Computed values

At the r2SCAN meta-GGA level, YAuIn in P-62m shows a unit-cell volume (Z = 3) of 205.0 Å³. According to DFT (PBEsol), In4GaSb5 in Imm2 has a conventional cell volume of 666.8 Å³, a number of atoms in the cell of 20 and a volume per atom of 33.34 Å³. At the r2SCAN meta-GGA level, Ni₂HfSi in No. 194 shows a cell volume of 107.8 Å³ and a number of formula units Z of 2. At the DFT (PBEsol) level, GeSi₇ in No. 115 shows a volume of the unit cell of 162.8 Å³, a number of formula units Z of 1 and a volume per atom of 20.35 Å³. At the r2SCAN+D3(BJ) level, Ta₂MoWSe₈ in No. 6 shows a cell volume V of 254.7 Å³, a number of formula units Z of 1 and a volume per atom of 21.22 Å³. At the r2SCAN meta-GGA level, LaMg₃Si₈ in No. 115 shows a volume of the unit cell of 240.2 Å³, a number of atoms in the cell of 12 and a volume per atom of 20.02 Å³. According to r2SCAN+rVV10, Ti₄TaRu₃Cu₂ in No. 160 has a conventional cell volume (hexagonal axes) of 435.2 Å³ and a number of atoms in the cell of 30. According to PBEsol+D3, sapphire (Al₂O₃) has a volume of the unit cell (hexagonal axes) of 257.2 Å³, a number of formula units Z of 6 and a volume per atom of 8.572 Å³. According to vdW-DF3-opt2, Ta₃TeBr₇ in No. 156 has a unit cell volume of 295.8 Å³ and a number of atoms in the cell of 11. According to r2SCAN meta-GGA, Cu₃Fe₃O₈ in No. 166 has a cell volume (hexagonal axes, Z = 3) of 428.8 Å³ and a volume per atom of 10.21 Å³. According to r2SCAN meta-GGA, MnGaB in No. 12 has a volume of the conventional unit cell of 124.0 Å³, a number of formula units Z of 4 and a volume per atom of 10.33 Å³. According to r2SCAN meta-GGA, Ga₃ZrO₆ in No. 14 has a cell volume V (Z = 8) of 895.2 Å³.